NaGaAs (C2/m) was studied in rVV10, where its wavenumber of the lowest-lying optical phonon at the Brillouin zone centre (negative if imaginary) equals 73.76 cm-1.